La4RuSn2 in C2/m, #12 by r²SCAN (remark: metallic, and in good metals electrons carry most of the heat) => B/G 2.67, longitudinal sound velocity 3.40 km s⁻¹, transverse speed of sound 1.70 km s⁻¹, average sound velocity 1.91 km s⁻¹, Debye temperature θD 181 K, κph,min 0.38 W/(m K)